- BePbSb2 in I-42d: PET-OMAD-S (machine-learned potential) cell volume 457.1 Å³, number of atoms in the cell 16, volume per atom 28.57 Å³
- MgSiN2 in R3m, #160: PW91 cell volume (hexagonal axes) 134.5 Å³, number of formula units Z 3, volume per atom 11.21 Å³